Calculated properties

HSE run on Ag₂BaSnTe₄ (I222) finished: calculated least direct gap = 0.23 eV
GGA-PBE run on NaLiCl₂ (Fd3̄m) finished: calculated least direct gap = 5.45 eV
HSE run on Li4CaBi2 (R-3m) finished: calculated least direct gap = 1.42 eV
r2SCAN+U+rVV10 run on MnGeF₆ (Fm3̄m) finished: calculated least direct gap = 3.77 eV
HSEsol run on chalcostibite CuSbS₂ (Pnma) finished: calculated least direct gap = 1.55 eV, calculated band gap with spin-orbit coupling = 1.51 eV, density = 4.90 g/cm³, energy above competing phases = 43 meV/atom; vs expt.: smallest direct gap 1.6 eV (300 K, optical absorption), band gap 1.5 eV (approximate), density 4.95 g/cm³ (chalcostibite, natural mineral)
HSE run on BaAg₂SiSe₄ (I4̄2m) finished: calculated least direct gap = 1.84 eV
HSE run on Te₈IBr (P1) finished: calculated least direct gap = 1.15 eV
HSE run on antifluorite Na₂Se (Fm3̄m) finished: calculated least direct gap = 3.00 eV